Calculated properties

HfZr$_2$IrCu$_2$Al$_3$ (Amm2) by r2SCAN => resistivity times mean free path along worst axis 21.7 ×10⁻¹⁶ Ω m²
Sn$_4$GeS$_{10}$ (R$\bar{3}$m) by r²SCAN+rVV10 => formation energy -0.4 eV per atom
Cs3KMn2Cl8 (P-3m1) by HSE06 => theoretical band gap 5.4 eV
α-Th2Fe7 (P63/mmc) by r2SCAN => formation energy 0.0 eV per atom
In$_{0.5625}$Ga$_{0.4375}$As$_{0.0625}$P$_{0.9375}$–In$_{0.25}$Al$_{0.75}$As$_{0.8125}$P$_{0.1875}$ heterointerface grown on GaAs(001) by HSE06 + SOC => electron barrier from the first layer into the second 0.095 eV, hole barrier from the first layer into the second -0.006 eV, theoretical first layer's gap 1.766 eV, theoretical second layer's gap 1.855 eV
Sn$_{0.619}$S$_{0.381}$O$_2$ (P4$_2$/mnm), random substitutional alloy by r2SCAN (remark: The cell didn't keep the structure that is given, since its atoms moved up to 1.0 Å from their sites, so its values are those of a distorted form; Its mixing energy is beyond any such alloy's, so the calculation probably failed) => mixing energy -286.5 meV/atom, interaction parameter -3.645 eV per shared site, density 5.09 g/cm³, volume above Vegard's law 12.2 %
C$_{13}$H$_{10}$Cl$_2$N$_2$PdS (P$\bar{1}$) by r²SCAN+rVV10 => electron density of states mass 13 m_e, effective density of conduction states at 300 K 1.2e+21 per cm³, distance to the next conduction band 0.17 eV, hole mass 8.4 m_e, hole density of states mass 11 m_e, effective density of valence states at 300 K 8.6e+20 per cm³
LiAgTa$_2$O$_6$ (R3) by HSE06 => formation energy -2.4 eV per atom